DFT results

orthorhombic La3Ru (space group Cmcm, No. 63), Ru-99 Moessbauer spectrometry by r²SCAN → isomer shift against Ru metal (Ru) 0.17 mm/s, quadrupole coupling (Ru) -0.78 mm/s, field gradient Vzz (Ru) -10.1 ×10²¹ V/m², field gradient's asymmetry (Ru) 0.14
rhombohedral Ba2MgSbO6 (space group R-3m, No. 166) by HSE06 → calculated gap of one spin 5.47 eV
(211) L12 GdAl3 surface by r²SCAN → surface energy 1.1 J/m2
orthorhombic ZnInAlO4 (space group Cmcm, No. 63) by r²SCAN → electronic permittivity 3.68, ionic permittivity 7.95, refractive index 1.92, birefringence 0.030, reflectance below the gap 0.099, electronic polarisability 9.08 Å³ per formula unit
V2MnAl (space group Immm) by r²SCAN → absorption of a small sphere in water (400 to 700 nm) 10 μm²/μm³, absorption of a small sphere in water (700 to 1350 nm) 4.0 μm²/μm³
orthorhombic Hf6FePt2 (space group Amm2, No. 38) by r²SCAN → width of hyperbolic range 0.00 eV, mean interband ε2 from 800 to 2500 nm 53
tetragonal RaHgBr4 (space group I4_1/amd, No. 141) by r²SCAN+rVV10 → mean Bader basin volume (Ra) 31.6 Å³, mean Bader basin volume (Hg) 26.1 Å³, mean Bader basin volume (Br) 41.8 Å³
(001) orthorhombic HfCuSi surface (space group Pnma, No. 62), Cu-terminated, with Si beneath by r²SCAN → tensile surface stress averaged over directions 1.9 N/m
trigonal Cu8Cr4Ge7O24 (space group P-3m1, No. 164) by r²SCAN+U → density 6.00 g/cm³, energy above competing phases 95 meV/atom
tetragonal SrMg6Ag2 (space group P4/mmm, No. 123) by r²SCAN → electrons per atom (filled shells, Ag 4d) 9.9, band centre from the Fermi level (filled shells, Ag 4d) -5.13 eV
tetragonal CuSn4 (space group I4/mmm, No. 139) by r²SCAN → nearest neighbours (Cu–Sn) 2.76 Å
rhombohedral RbBi(SeO4)2 (space group R-3, No. 148) by r²SCAN → electron mass (in the ab plane) 0.57 m_e, electron mass (along c) 1.0 m_e